Cu3AgIn4Te8 in R3m | PBEsol | conventional cell volume (hexagonal axes) 1455 Å³ | number of atoms in the cell 48
BaAg₂S₂ in P-3m1, #164 | PBE+D3 | conventional cell volume (Z = 1) 119.7 Å³
Ba₂LaSbO₆ in C2/m, #12 | PBEsol+D3 | conventional cell volume 318.7 Å³ | number of formula units Z 2 | volume per atom 15.93 Å³
AgCdGaTe₃ in Cm, #8 | HSE06 | conventional cell volume 389.3 Å³ | number of formula units Z 2 | volume per atom 32.44 Å³
K₆Au₂IBr₃ in C2, #5 | HSE06 | conventional cell volume 949.0 Å³ | number of formula units Z 2
FrBiBr₆ in R-3, #148 | r2SCAN+SOC | conventional cell volume (hexagonal axes) 900.7 Å³ | number of formula units Z 3
Rb6Te2SeS in P3 | PBEsol | conventional cell volume 398.5 Å³ | number of formula units Z 1
rutile germanium oxide | SevenNet-0 (machine-learned potential) | conventional cell volume (Z = 2) 58.49 Å³ | volume per atom 9.748 Å³
TaV₃ in Fm-3m, #225 | PET-OMAD-S (machine-learned potential) | conventional cell volume (16 atoms) 226.3 Å³ | volume per atom 14.14 Å³
Ge₂ZnO₂Cl₂ in C2/m, #12 | rev-vdW-DF2 | conventional cell volume (Z = 2) 245.8 Å³
ZrP2O6H2 in P-3m1 | r2SCAN+D3(BJ) | conventional cell volume 135.6 Å³ | number of formula units Z 1
Cd₂SnGeO₆ in R3, #146 | LDA | conventional cell volume (hexagonal axes) 330.5 Å³ | number of formula units Z 3 | volume per atom 11.02 Å³
Cs2KLa3Se6 in C2/m | r2SCAN | conventional cell volume 850.7 Å³ | number of atoms in the cell 24
AgYS₂ in I4₁/amd, #141 | PET-OMat-S (machine-learned potential) | conventional cell volume (Z = 4) 357.7 Å³
InSbSe₃ in R-3, #148 | r2SCAN+rVV10 | conventional cell volume (hexagonal axes) 817.5 Å³ | number of formula units Z 6
NbTeSCl₂ in Cm, #8 | r2SCAN | conventional cell volume (Z = 4) 521.6 Å³ | volume per atom 26.08 Å³
OsGa3 in P42/mnm | r2SCAN | conventional cell volume (Z = 4) 285.3 Å³
MgGeN2 in R3m | PBEsol | conventional cell volume (hexagonal axes) 143.7 Å³ | number of atoms in the cell 12
Pb₂AsVO₆ in Pmm2, #25 | SevenNet-0 (machine-learned potential) (remark: doubtful: it relaxed to a cell whose proportions differ from the given one's by over 8%) | conventional cell volume (10 atoms) 148.3 Å³ | volume per atom 14.83 Å³
Heusler Ni₂MnSb | PBEsol | conventional cell volume (Z = 4) 212.7 Å³ | volume per atom 13.29 Å³
(C₂H₂NCl₃)(Cl₂) in P-1, #2 | r2SCAN+D4 | conventional cell volume 389.2 Å³ | number of atoms in the cell 20
LaSnSe in I4/mmm, #139 | r2SCAN | conventional cell volume 343.9 Å³ | number of formula units Z 4 | volume per atom 28.66 Å³
Na2Si4O9 in P-421m | r2SCAN+rVV10 | conventional cell volume (60 atoms) 825.6 Å³ | volume per atom 13.76 Å³
Sr₂MnO₃Cl in P4/nmm, #129 | PBEsol | conventional cell volume (Z = 2) 213.8 Å³